Within r2SCAN+rVV10, Ba6IrTe2I3 in C2/m is found to have a n(Ba 5p) per atom summed over filled states of 6.0, a DOS-weighted average of E − EF over occupied Ba 5p states of -14.74 eV, a n(Ir 5d) per atom summed over filled states of 8.8, a DOS-weighted average of E − EF over occupied Ir 5d states of -2.23 eV, a n(Te 5s) per atom summed over filled states of 1.9 and a DOS-weighted average of E − EF over occupied Te 5s states of -11.72 eV.

HfRhCuSi2 in I-4m2 was studied in DFT (r2SCAN), where its E_f equals -0.70 eV per atom.